- TaZr2Sb (P4/mmm, No. 123): DFT (PBEsol) unit cell volume 81.52 Å³, number of atoms in the cell 4
- Al3PAs2 (I-4m2, No. 119): PET-OMat-S (machine-learned potential) unit cell volume 271.3 Å³, number of formula units Z 2
- AuNa (Fm-3m, No. 225): DFT (r2SCAN) unit cell volume (8 atoms) 207.0 Å³
- AuRb2I4 (Pbam, No. 55): DFT (r2SCAN) unit cell volume (28 atoms) 1281 Å³
- LaGe2 (Cmcm, No. 63): DFT (r2SCAN) conventional cell volume (Z = 4) 299.6 Å³
- KCl (Pm-3m, No. 221): DFT (r2SCAN) volume of the conventional unit cell (Z = 1) 53.45 Å³
- C16H10CdCl2N10S2 (P-1, No. 2): r2SCAN+rVV10 cell volume V 509.6 Å³, number of formula units Z 1
- HgTe2O5 (Pbcn, No. 60): DFT (r2SCAN) unit cell volume (32 atoms) 560.0 Å³
- Rb2ZrSe3 (Cmcm): r2SCAN+rVV10 volume of the conventional unit cell 814.6 Å³, number of formula units Z 4
- Cu2S (P43212): HSEsol unit cell volume (12 atoms) 173.4 Å³
- Ni2Y2O5 (P2_1/c, No. 14): r2SCAN+U volume of the conventional unit cell (Z = 8) 865.4 Å³
- Ni3IrN (Pm-3m): DFT (r2SCAN) unit cell volume 52.55 Å³, number of formula units Z 1